DFT results

| Crystal | Space group | Case | Method | Remark | Result |
|---|---|---|---|---|---|
| Y3Cu2Ge4 | C2/m | - | r2SCAN | - | Ge 4p orbital occupancy per atom 3.1; occupied Ge 4p band center relative to the Fermi level -3.18 eV |
| NaCuTiS3 | Pnma | missing Na atom, growth conditions giving the lowest defect formation energy | r2SCAN with HSE06 band edges | further charges may be stable | E_form at the VBM (q = -1) 0.51 eV |